pseudowollastonite-type BaGeO3 (space group C2/c), holes | r²SCAN+SOC (remark: The holes are so heavy that they may hop rather than move in bands, which the calculation assumes) | Seebeck coefficient at 300 K (doping 1e+18 per cm³): 748 μV/K | Seebeck coefficient at 300 K (doping 1e+19 per cm³): 550 μV/K | Seebeck coefficient at 300 K (doping 1e+20 per cm³): 352 μV/K | Seebeck coefficient at 300 K (doping 1e+21 per cm³): 157 μV/K